DFT results

With DFT-r2SCAN, we obtain for Ba12Pd6Ag [#204] a unit cell volume of 1524 Å³ and a number of formula units Z of 2. With DFT-HSE06, we obtain for Ni4SeTe3 [#160] a unit-cell volume (hexagonal axes) of 503.3 Å³ and a number of formula units Z of 3. With r2SCAN+U, we obtain for Gd2Ni2O5 [#14] a unit-cell volume (Z = 8) of 907.2 Å³. With GFN1-xTB (tight binding), we obtain for GaAl3As3Sb [#8] a cell volume V of 370.8 Å³ and a number of formula units Z of 2. Calculations on La2TaPt3Si4 [#115] with DFT-r2SCAN yield a unit cell volume (10 atoms) of 187.5 Å³. With DFT-PBEsol, we obtain for CdCN2 [#166] a unit cell volume (hexagonal axes, 12 atoms) of 157.3 Å³. With r2SCAN+rVV10, we obtain for LaReO4(CO3) [#29] a unit cell volume of 631.2 Å³ and a number of atoms in the cell of 40. With r2SCAN+rVV10, we obtain for ZnSn2Cl6 [#5] a unit-cell volume of 489.1 Å³ and a number of atoms in the cell of 18. Calculations on Sr2YTaO6 [#87] with MACE-MPA-0 (machine-learned potential) yield a conventional cell volume of 292.1 Å³ and a number of formula units Z of 2. With r2SCAN+SOC, we obtain for Cu3Sn [I4/mmm] a cell volume (8 atoms) of 111.9 Å³. With PET-MAD-S 1.6 (machine-learned potential), we obtain for KAlSi [#187] a unit cell volume (Z = 1) of 83.79 Å³ and a volume per atom of 27.93 Å³. Calculations on NaBi3 [#221] with DFT-r2SCAN yield a volume of the conventional unit cell (Z = 1) of 120.0 Å³ and a volume per atom of 29.99 Å³. Calculations on RbBrCl2 [#205] with DFT-r2SCAN yield a unit-cell volume of 543.8 Å³ and a number of atoms in the cell of 16. With r2SCAN+rVV10, we obtain for LaGeBi [Cmcm] a unit-cell volume of 339.8 Å³ and a number of formula units Z of 4. Calculations on ZrZnCuIn [F-43m] with rSCAN yield a unit cell volume of 271.9 Å³ and a number of atoms in the cell of 16. Calculations on PaZnGe2 [P4/mmm] with DFT-r2SCAN yield a volume of the conventional unit cell of 76.84 Å³ and a number of atoms in the cell of 4.